Compound & Space group & System & Method & Remark & Calculated band gap [eV] \\
\hline
SmTiO2N & P21 & - & HSE06 hybrid DFT & 4f levels left out & 2.9 \\
Cd3HgMg2O6 & P1 & - & r2SCAN meta-GGA & - & 0.9 \\
AgGaCl3Br & P1 & -1% uniaxial strain along [100] & r2SCAN meta-GGA & - & 3.6 \\
LiBaSr3Bi3O12 & R-3m & - & DFT (PBEsol) & - & 0.5 \\
K5CuPoO2 & P4/mmm & - & HSE06 hybrid DFT & - & 2.3 \\
RbTaV2O8 & P2/c & - & HSE06 hybrid DFT & - & 3.9 \\
CmCl3 & P63/m & (0001) surface, 10.3 Å film & HISS & - & 5.7 \\
Rb4KMg3F12 & Im-3m & - & HSE06 hybrid DFT & - & 0.0 \\
MgAu6Ga & P4/mmm & - & r2SCAN meta-GGA & - & 0.0 \\
BePt2S3 & I-4m2 & - & G0W0 with spin-orbit coupling & - & 1.7 \\
Y2Ir3AuGe4 & P-4m2 & - & r2SCAN meta-GGA & - & 0.0 \\
Ba2SrCaTe4 & P2/m & - & TPSSh & - & 2.2 \\
Bi2Sb2S3Te3 & R-3m & +6.75% shear strain between [1-100] and [0001] & rVV10 & - & 0.0 \\
lithium cesium tungstate & I-4 & - & vdW-DF3-opt2 & - & 4.6 \\
YSc3O8 & Cm & -0.8% biaxial strain in the (010) plane & WC & - & 3.5 \\
NaPr(SeO4)2 & P-1 & - & HSE06 hybrid DFT & 4f levels left out & 5.8 \\
Na3Sr2NpS6 & C2/m & - & HSE06 hybrid DFT & - & 1.8 \\
ScCrPoO6 & P-31c & - & HSE06 hybrid DFT & - & 1.7 \\
tetraarsenic trisulfide & R-3m & - & HSE06+D3(BJ) & - & 0.3 \\
Au5GaSn & P4/mmm & - & HSE06 hybrid DFT & - & 0.0 \\
TiWCN & I41md & - & HSE06 hybrid DFT & - & 0.0 \\
C7H12O2 & P21 & - & r2SCAN+rVV10 & - & 5.3 \\
Ag2Cu5 & I4/mmm & - & HSE06 hybrid DFT & - & 0.0 \\
LaYNi4Sn2 & P-6m2 & (11-20)-oriented surface, 10.9 Å film & vdW-DF & - & 0.0 \\
CeU4O10 & R-3m & - & r2SCAN+U & - & 0.0 \\
CrNi3Rh12 & P4/mmm & - & r2SCAN meta-GGA & - & 0.0 \\
FrGdZnS3 & Cmcm & - & HSE06 hybrid DFT & - & 3.6 \\
tetragonal silicon(IV) sulfide & I-42d & - & HSE06 hybrid DFT & - & 4.2 \\
NdBi2O4I & P4/mmm & - & r2SCAN meta-GGA & 4f levels left out & 1.6 \\
ZnVP2O7 & P-1 & - & HSE06 hybrid DFT & - & 3.0 \\
La9InGe3S21 & R3 & - & HSE06 hybrid DFT & - & 2.9 \\
AuInSe2 & R-3m & - & r2SCAN meta-GGA & - & 0.3 \\